Computed values

[r²SCAN+U+rVV10] SnCu2TlCl8 [P-1, #2]: principal EFG component V_zz at the Sn site = -10.2 ×10²¹ V/m², (V_xx − V_yy)/V_zz at the Sn site = 0.41
[r²SCAN+rVV10] Cs2RbScBi2 [Ibam]: principal EFG component V_zz at the Cs site = 7.20 ×10²¹ V/m², (V_xx − V_yy)/V_zz at the Cs site = 0.77, magnitude of C_Q(Cs) = 0.597 MHz, highest nuclear quadrupole resonance frequency of cesium = 0.120 MHz, principal EFG component V_zz at the Rb site = -7.96 ×10²¹ V/m², (V_xx − V_yy)/V_zz at the Rb site = 0.00